{"formula": "RbYO2", "sg": "R-3m", "xc": "r2SCAN+rVV10", "total magnetization per formula unit [μ_B]": 0.00}
{"formula": "BiLaOSe2", "sg": "R-3m", "xc": "r2SCAN+rVV10", "total magnetic moment [μB per formula unit]": 0.00}
{"formula": "Ag3CsS2", "sg": "C2/m", "xc": "DFT-PBE", "magnetic moment [μB per formula unit]": 0.00}
{"formula": "rhodium diarsenide", "sg": "P21/c", "xc": "DFT (r2SCAN)", "net magnetic moment [μB per formula unit]": 0.00}